Simulation summary

Ca2Na3O6Pu (space group No. 12) by DFT-r2SCAN => b-axis hole mass m_h,b 15 m0, hole mass 16° off the bc-plane normal 21 m0
LiS4ScZr (space group No. 74) by DFT-r2SCAN => b-axis hole mass m_h,b 0.92 m0, hole effective mass along c 0.99 m0, hole effective mass along a 1.1 m0